Simulation summary

[DFT (PBE)] lutetium nitride (LuN) [Fm-3m]: unit cell volume (Z = 4) = 107.3 Å³
[DFT (r2SCAN)] Al3BC [P6_3/mmc]: unit cell volume = 120.8 Å³, number of atoms in the cell = 10
[hybrid DFT (HSE06)] Ca2CuO4 [I4/mmm]: unit cell volume = 162.5 Å³, number of atoms in the cell = 14
[DFT (r2SCAN)] La4PdSn [P21/m]: unit cell volume = 368.5 Å³, number of formula units Z = 2
[mBEEF] Mg2SbAsO6 [Cmcm]: unit cell volume (Z = 4) = 525.4 Å³
[DFT (r2SCAN)] Ti3Mo2Rh [P4/mmm]: unit cell volume (6 atoms) = 91.92 Å³
[DFT (r2SCAN)] RhPtZn2 [Fm-3m]: unit cell volume = 218.1 Å³, number of atoms in the cell = 16
[DFT (r2SCAN)] chalcopyrite silver gallium selenide: unit cell volume = 397.9 Å³, number of formula units Z = 4
[DFT (r2SCAN)] Hf2Ti2C3As [P6_3/mmc]: unit cell volume (16 atoms) = 206.6 Å³
[DFT (r2SCAN)] TaPSe [Immm]: unit cell volume = 209.8 Å³, number of formula units Z = 4, volume per atom = 17.48 Å³
[DFT (r2SCAN)] KLi6IrO6 [R-3m]: unit cell volume (hexagonal axes, Z = 3) = 409.9 Å³
[Stillinger-Weber (force field)] Cd2SeS [Cm]: unit cell volume = 209.8 Å³, number of formula units Z = 2
[DFT (r2SCAN)] La2Y4O9 [C2/m]: unit cell volume (30 atoms) = 444.3 Å³, volume per atom = 14.81 Å³
[GFN1-xTB (tight binding)] molybdenum trisulfide (MoS3) [Imma]: unit cell volume = 310.1 Å³, number of formula units Z = 4, volume per atom = 19.38 Å³
[r2SCAN+rVV10] potassium hexafluoroosmate(V) (KOsF6) [R-3]: unit cell volume (hexagonal axes, 24 atoms) = 334.6 Å³
[DFT (PBE)] NaCuCl2 [P3m1]: unit cell volume = 97.41 Å³, number of formula units Z = 1